rhombohedral Cd3Zn2Se3Te2 (space group R3m), 4 GPa; DFT (PBEsol); N(E) within ~0.2 eV of EF 0.275 states/eV per atom